DFT results

At the DFT-r2SCAN level, Eu₂RhIrSn₄ [Amm2] shows a mean Bader basin volume (Eu) of 20.2 Å³, a mean Bader basin volume (Rh) of 22.2 Å³, a mean Bader basin volume (Ir) of 25.2 Å³ and a mean Bader basin volume (Sn) of 24.4 Å³. According to r²SCAN with HSE06 band edges, the Va_Ga defect in CdGaON [Pca2₁] has a transition level above valence band (+3/+1) of 1.07 eV, a transition level below conduction band (+3/+1) of 0.58 eV, a transition level above valence band (+1/0) of 1.63 eV and a transition level below conduction band (+1/0) of 0.02 eV. At the DFT-PBEsol level, a (11-20) film of Y₂CuAs₂ (film thickness ~8 Å, plane indexed on the ordered lattice, Li replacing the outermost Cu atoms) shows a work function of 3.10 eV. At the r²SCAN+U level, CrVO4-type TiPO₄ [Cmcm] (T = 300 K) shows a lattice thermal conductivity (a) of 22 W/(m K), a lattice thermal conductivity (b) of 16 W/(m K) and a lattice thermal conductivity (c) of 16 W/(m K). At the DFT-r2SCAN level, ScTiP [Pnma] shows a volume of 16.7 Å³ per atom. According to MS0, BaSrCaLaTe₄ [P2/m] has a density of states within about 0.2 eV of the Fermi level of 0.335 states/eV per atom. At the r²SCAN with spin–orbit coupling level, electrons in LaCuW2O8 [P-1] (remark: The undoped crystal's own electrons and holes change the coefficient by 10 μV/K or more up to 10¹⁸ per cm³ at 900 K, and the second set's often at heavier doping and lower temperature too. Those values hang on the gap, and on giving electrons and holes the same relaxation time. r2SCAN usually makes a gap too narrow. HSE06 gives these bands a gap of 2.64 eV) shows a highest power factor over relaxation time (300 K) of 8.3 ×10¹⁰ W/(m K² s), a highest power factor over relaxation time (600 K) of 7.3 ×10¹⁰ W/(m K² s) and a highest power factor over relaxation time (900 K) of 6.3 ×10¹⁰ W/(m K² s). At the r²SCAN with spin–orbit coupling level, cubic SiAs₂ (remark: The undoped crystal's own electrons and holes change the coefficient by 10 μV/K or more up to 10²¹ per cm³ at 300 K, up to 10²¹ at 600 K and up to 10²¹ at 900 K, and the second set's often at heavier doping and lower temperature too. Those values hang on the overlap, and on giving electrons and holes the same relaxation time. r2SCAN can close a real gap. HSE06 gives these bands no gap) shows a undoped conductivity over relaxation time (300 K) of 190 ×10¹⁸ per Ω m s, a undoped conductivity over relaxation time (600 K) of 190 ×10¹⁸ per Ω m s and a undoped conductivity over relaxation time (900 K) of 190 ×10¹⁸ per Ω m s.